CaCo4Ge4Y (space group P4/mmm)
functional: DFT-r2SCAN
total magnetic moment per atom: 0.00 μB/atom

CaCo2P2 (space group I4/mmm)
functional: r2SCAN+rVV10
total magnetic moment per atom: 0.26 μB/atom

Ca2CdZnZr2Ti2O12 (space group P42)
functional: DFT-r2SCAN
total magnetic moment per atom: 0.00 μB/atom

Co5RhPt2 (space group I4mm)
functional: DFT-r2SCAN
total magnetic moment per atom: 1.49 μB/atom